First-principles data

* Ti4CoSi [I422]: MACE-MPA-0 (machine-learned potential) E_form -0.5 eV per atom